Q: What does PBEsol+U give for chalcopyrite CuTlSe$_2$?
A: The unit cell volume (16 atoms) is 404.1 Å³.

Task: estimate the PET-MAD-S 1.6 (machine-learned potential) result for zinc-blende SiGe (F-43m).
Answer: volume of the unit cell 171.3 Å³, number of formula units Z 4 and volume per atom 21.41 Å³

Q: What does GGA-PBE give for CuO (P4$_2$/mmc, No. 131)?
A: The volume of the unit cell (4 atoms) is 44.98 Å³.

Task: estimate the r²SCAN result for AgSc$_5$S$_8$ (C2/m, No. 12).
Answer: unit-cell volume (Z = 2) 580.2 Å³ and volume per atom 20.72 Å³

Task: estimate the r²SCAN result for Sr(OH)Cl (P6$_3$mc, No. 186).
Answer: unit cell volume (8 atoms) 148.5 Å³ and volume per atom 18.56 Å³

Task: estimate the r2SCAN+SOC result for BaZnGa$_2$Al (I-4m2, No. 119).
Answer: volume of the conventional unit cell 220.9 Å³ and number of formula units Z 2

Q: What does PET-MAD-S 1.6 (machine-learned potential) give for HfNb$_5$N$_6$ (P-6m2, No. 187)?
A: The cell volume (12 atoms) is 129.9 Å³.

Q: What does r²SCAN give for B1 LaTe?
A: The unit cell volume (8 atoms) is 273.9 Å³ and the volume per atom is 34.24 Å³.

Q: What does HSE06+D3 give for LiCuIn$_2$Te$_4$ (I-4, No. 82)?
A: The unit cell volume (16 atoms) is 476.6 Å³ and the volume per atom is 29.79 Å³.

Q: What does GGA-PBEsol give for HfZrTi$_2$Si$_4$ (Pm, No. 6)?
A: The unit cell volume (8 atoms) is 126.4 Å³ and the volume per atom is 15.80 Å³.

Q: What does GGA-PBEsol give for CoNiGeSi (Pmc2$_1$, No. 26)?
A: The cell volume (Z = 2) is 97.98 Å³.

Task: estimate the PBE+D3(BJ) result for Al$_4$N$_2$PAs (Imm2, No. 44).
Answer: volume of the conventional unit cell (16 atoms) 306.0 Å³

Task: estimate the PET-OMat-S (machine-learned potential) result for Zintl phase NaTl.
Answer: conventional cell volume 448.7 Å³ and number of formula units Z 8

Q: What does GGA-PBEsol give for Mo$_2$Si$_3$ (I4/mmm, No. 139)?
A: The unit-cell volume is 135.0 Å³, the number of atoms in the cell is 10 and the volume per atom is 13.50 Å³.

Task: estimate the GGA-PBEsol result for FePt$_4$Pd$_4$ (I4/mmm, No. 139).
Answer: cell volume V 260.7 Å³, number of formula units Z 2 and volume per atom 14.48 Å³

Q: What does GGA-PBEsol give for Cu$_3$NiTe$_4$ (P-43m, No. 215)?
A: The unit cell volume (Z = 1) is 178.7 Å³.